## Ag4Au3Zn4 (Imm2)
DFT (r2SCAN) results
unscreened Drude plasma frequency ħω_p: 7.21 eV
lowest principal unscreened plasma frequency: 6.38 eV
plasmonic figure of merit −ε′/ε″ at 633 nm: 1.5
solar energy absorption of an opaque layer: 20 %
fraction of daylight transmitted by a 10-nm-thick film: 29 %
hyperbolic bandwidth: 0.00 eV

## cesium copper fluoride (CsCu₂F₅) (P2₁/c)
hybrid DFT (HSE06) results
magnitude of the largest Cu magnetic moment within atomic spheres: 0.83 μB

## scandium telluride (Sc₂Te₃) (R-3c)
DFT (r2SCAN) results
ΔEf: -1.41 eV per atom

## scandium magnesium gold silicide (ScMgAu₂Si₂) (P-6m2)
DFT (r2SCAN) results
Fermi-level DOS projected onto Sc 3d orbitals (per eV per Sc atom): 0.54
Fermi-level DOS projected onto Au 5d orbitals (per eV per Au atom): 0.061
Fermi-level DOS projected onto Si 3p orbitals (per eV per Si atom): 0.28

## cobalt platinum germanide (Co₆PtGe₄) (P3m1)
hybrid DFT (HSE06) results
magnetic moment per atom: 0.83 Bohr magnetons per atom

## NbPt₂ intermetallic (Immm)
BLYP results
calculated bandgap energy: 0.00 eV

## rutile SnO₂, F–In defect pair (F_{O}–In_{Sn})
hybrid DFT (HSE06) results
(+1/0) charge transition level above the VBM: 0.25 eV
(+1/0) charge transition level below the CBM: 2.60 eV

## BaLa3GeN2 (Cmcm)
DFT (r2SCAN) results
compression modulus: 59 GPa

## zinc cobalt fluoride (ZnCoF₅) (C2/c)
r2SCAN+U results
magnetic moment per atom: 0.00 Bohr magnetons per atom

## TlGeBr₃ (Pnma)
r2SCAN+rVV10 results
Tl 6s orbital occupancy per atom: 2.0
occupied Tl 6s band centre relative to the VBM: -3.92 eV
Tl 6p orbital occupancy per atom: 0.8
Ge 4s orbital occupancy per atom: 2.0
occupied Ge 4s band centre relative to the VBM: -6.10 eV
Ge 4p orbital occupancy per atom: 1.6

## CaY₄ReIr₂AlH₂₄ (R3m)
r2SCAN with the gap of HSE06, with independent particles results
film extinction coefficient at 193 nm: 1.54
n (film, λ = 193 nm): 2.86

## melt-quenched amorphous Si₂N₂O, Si-site Cd, mean over sites
hybrid DFT (HSE06) results
remark: this method failed its lab check in oxides; a learned potential made the glass; the carrier often lies away from the defect
(0/-2) charge transition level above the VBM: 1.65 eV
(0/-2) charge transition level below the CBM: 3.03 eV

## cobalt aluminum germanide (Co₂AlGe) (Fm-3m)
PBEsol+DMFT at 600 K with a fixed double counting results
proportion of states on the magnetic ions at the poorer edge of the DMFT band gap, defined as 0 if the gap is absent or set by a broad band: 0.00 %

## NaTbSeS (R3m)
DFT (r2SCAN) results
electron mass m* in the basal (ab) plane: 0.47 m_0
me*[001]: 0.71 m_0

## In5Sn2 (C2/m), +1.5% uniaxial strain along [100]
DFT (r2SCAN) results
average volume per atom: 26.8 Å3/atom

## silver aluminum sulfide (AgAlS₂) (P-4m2)
BEEF-vdW results
calculated bandgap energy: 1.67 eV
lab value: AgAlS2 (chalcopyrite, I-42d): band gap 3.13 eV

## francium chromium sulfide (FrCrS₂) (R-3m), spins parallel
DFT-PBEsol results
average volume per atom: 22.7 Å3/atom

## L21 GdPd₂In
PBEsol+DMFT results
maximum PM-phase persistent d-shell moment: 0.000 μB
largest instantaneous d-shell magnetic moment: 0.731 μB
mass enhancement m*/m: 1.010

## Ba₂Pd₂Bi₃ intermetallic (Cmcm)
r2SCAN+rVV10 results
EFG Vzz (Pd): 2.84 ×10²¹ V/m²
ηQ(Pd): 0.12
magnitude of CQ(Pd): 45.3 MHz
maximum palladium nuclear quadrupole resonance (NQR) frequency: 13.6 MHz

## Pu2O2Cl5 (Cmmm)
r2SCAN+U results
magnetic moment per atom: 0.78 Bohr magnetons per atom

## CaBiVO5 (Pbca), (010) surface, ending in O over Ca
DFT (r2SCAN) results
outward relaxation of surface O atoms relative to the slab center: -0.11 angstrom

## langasite-type Ba₃Fe₃TaSi₂O₁₄
r2SCAN+U results
phonon free energy at 50 K: 69 meV/atom
phonon free energy at 100 K: 67 meV/atom
phonon free energy at 200 K: 56 meV/atom
phonon free energy at 298 K: 37 meV/atom
phonon free energy at 600 K: -55 meV/atom
phonon free energy at 1000 K: -232 meV/atom

## Mn₂(PO₄)Cl (Pna2₁), neutral Mn vacancy, site 4a at 0.12 0.1 0, Mn-rich
r2SCAN+U results
ΔM_tot: 3 μB

## LiZn₁₄Pd₄AlO₂₀ (P-42m), temperature: 300, grain: 20
Boltzmann equation in r2SCAN results
average lattice thermal conductivity at 300 K from the Boltzmann transport equation with r2SCAN: 17.10 W m-1 K-1
minimum principal component of κph(300 K) from the BTE at the r²SCAN level: 10.22 W m-1 K-1
anisotropy factor κ_lat(max)/κ_lat(min) at T = 300 K from the BTE with the r2SCAN meta-GGA: 2.01
mean phonon Γ/ω at 300 K (r2SCAN BTE): 0.74 %
r2SCAN BTE coherent share of κ_lat at 300 K: 4.29 %
r2SCAN orientationally averaged lattice thermal conductivity κ_lat for 20 nm grains at 300 K: 5.7 W m-1 K-1